Computed values

Formula  Space group  Functional  Result
ThUPdPt5  P4/mmm  r2SCAN+rVV10  density 17.81 g/cm³; energy above competing phases 22 meV/atom; cohesive energy 6.88 eV/atom; states at Fermi level 0.49 per eV per atom
B2AsSb  R3m  PBEsol on HSE06 bands with spin–orbit coupling  hole mobility at 300 K (in the basal plane) 4097 cm²/(V s); hole mobility at 300 K (along c) 1224 cm²/(V s); hole mobility at 300 K (along the stress) 1224 cm²/(V s); hole mobility at 300 K (across the stress, on average) 4097 cm²/(V s)